DFT (r2SCAN) gives Ca3La (R-3m) a total magnetic moment of 0.00 μB/formula unit.